Computed values

## Sc4GeC2Bi (No. 187)
r2SCAN results
electrons per atom (filled shells, Sc 3d): 1.7
electrons per atom (filled shells, Ge 4s): 1.6
band centre from the Fermi level (filled shells, Ge 4s): -8.06 eV
electrons per atom (filled shells, Ge 4p): 3.0
band centre from the Fermi level (filled shells, Ge 4p): -2.04 eV
electrons per atom (filled shells, C 2p): 3.5

## potassium scandium diphosphate (No. 14)
r2SCAN results
bulk over shear modulus: 1.37
longitudinal sound speed: 5.65 km/s
transverse sound speed: 3.44 km/s
mean sound speed: 3.80 km/s
Debye temperature: 467 K
minimum lattice thermal conductivity: 1.2 W/(m K)

## W2O2(PO4)(P2O7) (P21/c)
r2SCAN+U results
energy above hull: 4 meV/atom
density: 3.95 g/cm³

## CsAgO (No. 139), oxygen vacancy (VO)
r2SCAN+rVV10 with HSE06 band edges results
remark: further charges may be stable
transition level above valence band (+1/0): 0.69 eV
transition level below conduction band (+1/0): 2.06 eV

## 3C-silicon carbide, Ni(i) migration, q=0
r2SCAN results
migration barrier (in all three dimensions): 2.40 eV

## ordered MoSe1.5Te0.5 (No. 12), two-dimensional crystal, 2 layers thick
r2SCAN+D3(BJ) results
surface electron affinity: 3.73 eV

## InAs(110) with a CuGaTe2(110) overlayer
r2SCAN+rVV10 with HSE06 band edges results
remark: this method missed its lab check
conduction offset (film less substrate): 1.12 eV

## La3NS3 (No. 62), T/K = 300
r2SCAN results
median free path (heat carriers): 15 nm
median speed (heat carriers): 1.9 km/s
median lifetime (heat carriers): 8.2 ps

## Mg2HfTiN4 (No. 10)
r2SCAN results
hole mass (at 2° from a): 0.37 m_e
hole mass (along b): 0.49 m_e
hole mass (at 2° from the normal to the ab plane): 2.0 m_e

## Cu2CdO3 (Pmmn)
HSE06 results
sizes of the largest moments within atomic spheres (Cu): 0.69 μB

## LiZn2BS4 (No. 121)
r2SCAN results
bulk modulus: 75 GPa

## Nb3S5 (No. 1)
r2SCAN results
states at the Fermi level per eV per atom of its element (Nb 4d): 0.17
states at the Fermi level per eV per atom of its element (S 3p): 0.028

## ZrWMoN2(0 1 0) slab (No. 9), slab thickness = 10.4 Å
HSE06 results
remark: doubtful: it includes the strain energy of another functional's geometry
surface energy: 2.58 J/m2

## (NH4)2ReI6 (P4/mnc)
r2SCAN+rVV10 results
electron mass (in the ab plane): 0.72 m_e

## Mg6Ga3Si2Ge (No. 5)
HSE06 results
volume: 19.6 Å³/atom

## NaCr5C9Se8 (No. 12)
PBEsol results
bulk modulus: 46 GPa

## MgCd2S3 (No. 36)
GW (G0W0 from r2SCAN) results
theoretical band gap: 3.39 eV

## MoCo2Zn (No. 123)
r2SCAN results
resistivity times mean free path along worst axis: 20.5 ×10⁻¹⁶ Ω m²

## Cs3NaZn2Cl8 (No. 164)
r2SCAN+rVV10 shifted to the HSE06 gap results
onset of direct absorption at 1 per μm: 6.14 eV
theoretical onset above band gap: 0.02 eV
onset of direct absorption at 10 per μm: 6.84 eV
direct absorption at 589 nm: 0.00 per μm
efficiency of an ideal solar cell 0.5 μm thick by direct absorption: 0.0 %

## RbKTeO3 (No. 147)
r2SCAN results
volume: 21.3 Å³/atom

## MoV4 (I4/m)
PBEsol results
lowest optical phonon at the zone centre (negative if imaginary): 202.8 cm⁻¹

## SrPb3 (No. 166)
r2SCAN results
magnetic moment: 0.00 μB/atom

## SrGe2As2 (R-3m)
r2SCAN+rVV10 results
electrons per atom (filled shells, Ge 4s): 1.7
band centre from the Fermi level (filled shells, Ge 4s): -8.16 eV
electrons per atom (filled shells, Ge 4p): 2.3
electrons per atom (filled shells, As 4s): 1.6
band centre from the Fermi level (filled shells, As 4s): -11.44 eV
electrons per atom (filled shells, As 4p): 3.9

## PtAgF6 (No. 12)
r2SCAN results
formation energy: -1.42 eV/atom